formula, space group, functional, unit-cell volume [Å³], number of formula units Z, volume per atom [Å³]
Ni7RuSi12, C222, DFT-r2SCAN, 509.4, 2, 12.74